DFT results

r2SCAN+D4 gives Ba2ClCsS4Sn (P21/c) a calculated least direct gap of 3.16 eV. r2SCAN predicts that ZrAu4Zn3 (R-3m) has a field gradient Vzz (Zr) of -1.61 ×10²¹ V/m², a field gradient's asymmetry (Zr) of 0.00, a quadrupole coupling size (Zr) of 6.87 MHz and a highest NQR line (Zr) of 2.06 MHz. r2SCAN gives TiP-type HfP (P63/mmc) a mean Bader charge (Hf) of 1.76 e and a mean Bader charge (P) of -1.76 e. r2SCAN gives V2AuAl (I4/mmm) (remark: metallic, and in good metals electrons carry most of the heat) a bulk over shear modulus of 2.58, a longitudinal sound speed of 4.87 km/s, a transverse sound speed of 2.46 km/s, a mean sound speed of 2.76 km/s, a Debye temperature of 334 K and a minimum lattice thermal conductivity of 0.90 W/(m K). r2SCAN predicts that Al7N8Y (Cm) has a mean phonon frequency (Y) of 222 cm-1, a mean phonon frequency (Al) of 414 cm-1 and a mean phonon frequency (N) of 589 cm-1. r2SCAN gives Sc2Mg3Al3 (P-6m2) an electrons outside the atoms per formula unit of 0.91. r2SCAN gives Al3CuGe2Sc3 (P-62m) a reflectance (450 nm) of 51 %, a reflectance (550 nm) of 55 %, a reflectance (633 nm) of 56 % and a reflectance (650 nm) of 56 %. r2SCAN predicts that BePt5Si2 (103) (P4/nmm) has a surface energy of 1.5 J/m². r2SCAN+rVV10 shifted to the HSE06 gap gives C10H18N2S2 (C2/c) a refractive index at long wavelengths of 1.77, an electronic permittivity of 3.13, a refractive index at 589 nm of 1.84, a birefringence at long wavelengths of 0.282, a birefringence at 589 nm of 0.366 and an onset of direct absorption at 1 per μm of 2.77 eV. SevenNet-l3i5 (machine-learned potential) predicts that InSe2Y (R3m) has a shear modulus (Hill average) of 10.93 GPa, a Young's modulus (Hill average) of 29.27 GPa, an elastic constant C11 of 52.17 GPa, an elastic constant C12 of 21.51 GPa, an elastic constant C13 of 21.10 GPa and an elastic constant C33 of 42.34 GPa. r2SCAN + spin-orbit coupling predicts that Ba2MnO6Pt (P-3m1) has a magnetic anisotropy constant of -1.03 MJ/m³ and a magnetic anisotropy energy of -0.93 meV per magnetic atom. r2SCAN gives K2Na2CeO4 (C2/m) a volume of 18 Å³ per atom.